Simulation summary

Ti3MnFe2 in #123
functional: PET-OMat-S (machine-learned potential)
unit cell volume: 77.93 Å³
number of atoms in the cell: 6

spinel zinc aluminum selenide
functional: B3PW91
unit cell volume: 1195 Å³
number of formula units Z: 8

Cs2HBr in #51
functional: r2SCAN+rVV10
unit cell volume (Z = 2): 270.6 Å³

Ti2Fe3P2 in #160
functional: PBEsol
unit cell volume (hexagonal axes, 21 atoms): 246.5 Å³

ZnSe (zinc(II) selenide)
functional: SevenNet-0 (machine-learned potential)
unit cell volume: 189.2 Å³
number of atoms in the cell: 8

Nb5Pd4As4 in #87
functional: r2SCAN
unit cell volume (26 atoms): 420.7 Å³

RbSrAs in P4/nmm
functional: HSE06
unit cell volume (6 atoms): 239.1 Å³

Y3GaO6 in #36
functional: r2SCAN+rVV10
unit cell volume (40 atoms): 526.8 Å³
volume per atom: 13.17 Å³

ErCo9Si2 in I41/amd
functional: r2SCAN
unit cell volume: 578.4 Å³
number of atoms in the cell: 48

TiZr2N in #12
functional: SevenNet-l3i5 (machine-learned potential)
unit cell volume (Z = 2): 135.3 Å³

MgNiIn in F-43m
functional: r2SCAN
unit cell volume: 227.2 Å³
number of formula units Z: 4
volume per atom: 18.93 Å³

Zn2SiO4 (zinc orthosilicate) in #36
functional: HSE06
unit cell volume: 250.9 Å³
number of atoms in the cell: 28

ZnGaF5 in Immm
functional: MACE-MPA-0 (machine-learned potential)
unit cell volume (14 atoms): 183.7 Å³
volume per atom: 13.12 Å³

NbVRuC in P-6m2
functional: PET-MAD-S 1.6 (machine-learned potential)
unit cell volume: 100.6 Å³
number of formula units Z: 2
volume per atom: 12.57 Å³

TiIn2 in Cmmm
functional: r2SCAN
unit cell volume: 242.8 Å³
number of formula units Z: 4
volume per atom: 20.23 Å³

In6BiSbTe4 in C2/m
functional: r2SCAN
unit cell volume (Z = 2): 716.3 Å³

Pb2HgSeTe2 in #44
functional: r2SCAN
unit cell volume: 371.3 Å³
number of atoms in the cell: 12

Cu5Ge in #12
functional: PBEsol
unit cell volume (12 atoms): 142.6 Å³

TiOsSi in P-62m
functional: PBE
unit cell volume (9 atoms): 127.3 Å³

PbSn2O3 in Pmmn
functional: rev-vdW-DF2
unit cell volume: 225.2 Å³
number of formula units Z: 2

BaCaNb4O12 in #123
functional: r2SCAN
unit cell volume: 249.1 Å³
number of formula units Z: 1

Mn2TiO6 in #162
functional: r2SCAN
unit cell volume (9 atoms): 102.9 Å³

Mn2CdGe in #107
functional: PBEsol
unit cell volume: 116.1 Å³
number of atoms in the cell: 8

half-Heusler HfPdSn in #216
functional: LAK
unit cell volume: 264.2 Å³
number of formula units Z: 4